Computed values

## SiTeCl in C2/m, monoclinic
r2SCAN+rVV10 results
energy above hull: 43 meV/atom
cohesive energy: 3.51 eV/atom
density: 3.44 g/cm³
formation energy with spin-orbit coupling: -0.632 eV/atom

## Ho3ONSe2(20-1) surface in C2/m, monoclinic
r²SCAN results
remark: 4f levels left out
surface ionization energy: 5.10 eV

## FeAlGe2 (iron aluminum germanide) in P4/nmm, tetragonal
r²SCAN results
volume: 16.2 Å³/atom

## intermetallic Hf2Ni in C2/m, monoclinic
r²SCAN results
plasma frequency: 2.95 eV
rms Fermi velocity: 2.61 ×10⁵ m/s
resistivity times mean free path: 15.7 ×10⁻¹⁶ Ω m²
lowest plasma frequency: 2.50 eV
highest plasma frequency: 3.34 eV
resistivity times mean free path along best axis: 12.9 ×10⁻¹⁶ Ω m²

## Sb4Te3Se3 in P21/m
r2SCAN+rVV10 results
energy of formation: -0.18 eV/atom

## Sr2RhTaO6 (strontium rhodium tantalum oxide) in I4/m, tetragonal
r²SCAN results
remark: has imaginary modes; without LO-TO splitting
top optical phonon: 847 cm-1

## intermetallic Ba2AgAu4Zn3 in P-4m2, tetragonal
r²SCAN results
mean Bader basin volume (Ba): 26.0 Å³
mean Bader basin volume (Ag): 21.4 Å³
mean Bader basin volume (Au): 27.5 Å³
mean Bader basin volume (Zn): 16.1 Å³

## WSnS2Se2 in Cm, monoclinic, 2D sheet, 2L
rVV10 results
density of states within about 0.2 eV of the Fermi level: 0.324 states/eV per atom

## SrIrP (strontium iridium phosphide) in P213, cubic
r²SCAN results
rms displacement along one axis at 298 K (Sr): 0.092 Å
rms displacement along one axis at 298 K (Ir): 0.078 Å
rms displacement along one axis at 298 K (P): 0.085 Å

## Ti0.79La0.13Nb0.08Ox glass
r2SCAN+rVV10 results
remark: a learned potential made the glass
electronic dielectric constant: 5.38
static dielectric constant: 30.7

## intermetallic MgRu in P4/mmm, tetragonal, NSP calculation
r²SCAN results
energy of formation: 0.25 eV/atom

## Sc3AsTe2 in R-3m, rhombohedral, spin-orbit: if heavy
derived from Eliashberg theory (on r2SCAN's linear response, with PBEsol's spin-orbit correction) results
thermodynamic critical field at 0 K: 0 mT

## C12H13NO4 in P-1
r2SCAN+rVV10 results
bulk modulus: 12 GPa

## CuAsTe3 in Cmc21, (010) surface, 9.3 Å film
DFT-LDA results
remark: doubtful: it includes the strain energy of another functional's geometry
surface energy: 0.34 J/m2

## FrMgI3 in P63/mmc
r2SCAN+rVV10 results
elastic constant (C11): 29.7 GPa
elastic constant (C12): 9.9 GPa
elastic constant (C13): 5.1 GPa
elastic constant (C33): 37.0 GPa
elastic constant (C44): 2.5 GPa

## BaAg2(CO3)2 in P-3
r2SCAN+rVV10 results
electron mass (in the ab plane): 0.58 m_e
electron mass (along c): 0.97 m_e

## Sr2CaCu6(BO3)6 in C2
r2SCAN+U results
energy above hull: 32 meV/atom
density: 3.99 g/cm³

## Nb3VC2Si2 in Pm, monoclinic
SOGGA results
density of states within about 0.2 eV of the Fermi level: 0.496 states/eV per atom

## Y2CuGe6 (yttrium copper germanide) in Amm2, orthorhombic
r²SCAN results
calculated band gap: 0.00 eV

## intermetallic MnCo2In8 in Cmmm, orthorhombic
r²SCAN results
net moment: 0.00 μB/atom

## Ag6SiO4(SO4) in I41/amd, holes
HSE06 with spin–orbit coupling results
Seebeck coefficient at 600 K (doping 1e+18 per cm³): 606 μV/K
Seebeck coefficient at 600 K (doping 1e+19 per cm³): 409 μV/K
Seebeck coefficient at 600 K (doping 1e+20 per cm³): 218 μV/K
Seebeck coefficient at 600 K (doping 1e+21 per cm³): 52 μV/K

## intermetallic Sr2LaPt4Sn3 in P-4m2, tetragonal
r²SCAN results
unscreened plasma energy of free electrons: 3.26 eV
least unscreened plasma energy over polarisations: 2.29 eV
lowest plasmon: 12.34 eV
plasmonic quality −ε1/ε2 at 633 nm: 0.33
sunlight absorbed by an opaque piece: 46 %
daylight through a 10 nm film: 37 %

## W2MoS6 in P3m1, electrons
r2SCAN with spin–orbit coupling results
remark: The undoped crystal's own electrons and holes change the coefficient by 10 μV/K or more up to 10¹⁸ per cm³ at 900 K, and the second set's often at heavier doping and lower temperature too. Those values hang on the gap, and on giving electrons and holes the same relaxation time. r2SCAN usually makes a gap too narrow. HSE06 gives these bands a gap of 1.35 eV
Seebeck coefficient at 900 K (doping 1e+18 per cm³): -608 μV/K
Seebeck coefficient at 900 K (doping 1e+19 per cm³): -502 μV/K
Seebeck coefficient at 900 K (doping 1e+20 per cm³): -311 μV/K
Seebeck coefficient at 900 K (doping 1e+21 per cm³): -145 μV/K

## Sr2RhAuIn4 in Amm2
r²SCAN results
plasma frequency: 3.85 eV
rms Fermi velocity: 5.80 ×10⁵ m/s
resistivity times mean free path: 20.7 ×10⁻¹⁶ Ω m²
lowest plasma frequency: 3.20 eV
highest plasma frequency: 4.18 eV
resistivity times mean free path along best axis: 17.9 ×10⁻¹⁶ Ω m²